| Crystal | Symmetry | Method | QP renormalization factor Z_VBM | Quasiparticle weight at the conduction band minimum |
|---|---|---|---|---|
| La2Cu2O2SeS | P4mm | GW (G0W0@r2SCAN) | 0.74 | 0.79 |
| CuMg5O6 | C2/m | GW (G0W0@r2SCAN) | 0.70 | 0.68 |
| SrCuScTe3 | Cmcm | GW (G0W0@r2SCAN) | 0.75 | 0.73 |
| cubic Ag2MoO4 | - | GW (G0W0@r2SCAN) | 0.74 | 0.81 |